Calculated properties

AlCaLiSi$_2$ (I$\bar{4}$m2) by r²SCAN => electric field gradient V$_{zz}$ at Si -3.53 ×10²¹ V/m², Si-site field-gradient asymmetry parameter 0.44
U$_3$InO$_{10}$ (P$\bar{1}$) by r2SCAN+U => electric field gradient V$_{zz}$ at In 14.5 ×10²¹ V/m², In-site field-gradient asymmetry parameter 0.78, absolute value of the nuclear quadrupole coupling constant of indium 271 MHz, highest pure quadrupole resonance frequency of indium 42.9 MHz
ClSe2U (Cmcm, #63) by r2SCAN+rVV10 => electric field gradient V$_{zz}$ at Se 9.39 ×10²¹ V/m², Se-site field-gradient asymmetry parameter 0.02, electric field gradient V$_{zz}$ at Cl -5.99 ×10²¹ V/m², Cl-site field-gradient asymmetry parameter 0.23, absolute value of the nuclear quadrupole coupling constant of chlorine 11.8 MHz, highest pure quadrupole resonance frequency of chlorine 5.97 MHz
BiRb$_2$CsI$_6$ (R3) by r2SCAN+rVV10 => electric field gradient V$_{zz}$ at Cs 3.90 ×10²¹ V/m², Cs-site field-gradient asymmetry parameter 0.00, absolute value of the nuclear quadrupole coupling constant of cesium 0.323 MHz, highest pure quadrupole resonance frequency of cesium 0.069 MHz, electric field gradient V$_{zz}$ at Bi -0.56 ×10²¹ V/m², Bi-site field-gradient asymmetry parameter 0.00
Al$_2$Mn$_2$LaC (P4/mmm) by r²SCAN => electric field gradient V$_{zz}$ at La -4.86 ×10²¹ V/m², La-site field-gradient asymmetry parameter 0.00, absolute value of the nuclear quadrupole coupling constant of lanthanum 24.2 MHz, highest pure quadrupole resonance frequency of lanthanum 5.19 MHz, electric field gradient V$_{zz}$ at Mn -5.69 ×10²¹ V/m², Mn-site field-gradient asymmetry parameter 0.11
C$_8$H$_5$F (P2$_1$) by r2SCAN+rVV10 => electric field gradient V$_{zz}$ at F 27.4 ×10²¹ V/m², F-site field-gradient asymmetry parameter 0.19
ZnMg$_6$Ba$_2$ (C2/m) by r²SCAN => electric field gradient V$_{zz}$ at Ba 4.86 ×10²¹ V/m², Ba-site field-gradient asymmetry parameter 0.92, absolute value of the nuclear quadrupole coupling constant of barium 27.7 MHz, highest pure quadrupole resonance frequency of barium 15.7 MHz, electric field gradient V$_{zz}$ at Zn -2.92 ×10²¹ V/m², Zn-site field-gradient asymmetry parameter 0.89
Ga$_2$Sc$_6$CO (P4/mmm) by r²SCAN => electric field gradient V$_{zz}$ at Ga -0.25 ×10²¹ V/m², Ga-site field-gradient asymmetry parameter 0.00, absolute value of the nuclear quadrupole coupling constant of gallium 1.02 MHz, highest pure quadrupole resonance frequency of gallium 0.509 MHz, electric field gradient V$_{zz}$ at C -0.18 ×10²¹ V/m², C-site field-gradient asymmetry parameter 0.00
RhHfY (C2/m) by r²SCAN => electric field gradient V$_{zz}$ at Rh -12.4 ×10²¹ V/m², Rh-site field-gradient asymmetry parameter 0.40
ScAgGeS$_3$ (Pnma) by r²SCAN => electric field gradient V$_{zz}$ at Ge -9.50 ×10²¹ V/m², Ge-site field-gradient asymmetry parameter 0.12, absolute value of the nuclear quadrupole coupling constant of germanium 45.0 MHz, highest pure quadrupole resonance frequency of germanium 7.50 MHz
MnSn2Cl6 (P42/mnm) by r2SCAN+U+rVV10 => electric field gradient V$_{zz}$ at Mn 0.56 ×10²¹ V/m², Mn-site field-gradient asymmetry parameter 0.78, absolute value of the nuclear quadrupole coupling constant of manganese 4.46 MHz, highest pure quadrupole resonance frequency of manganese 1.22 MHz, electric field gradient V$_{zz}$ at Sn -2.27 ×10²¹ V/m², Sn-site field-gradient asymmetry parameter 0.44
Y2HfAlN (P4/mmm) by r²SCAN => electric field gradient V$_{zz}$ at Al -1.18 ×10²¹ V/m², Al-site field-gradient asymmetry parameter 0.00, absolute value of the nuclear quadrupole coupling constant of aluminum 4.19 MHz, highest pure quadrupole resonance frequency of aluminum 1.26 MHz, electric field gradient V$_{zz}$ at N -1.71 ×10²¹ V/m², N-site field-gradient asymmetry parameter 0.00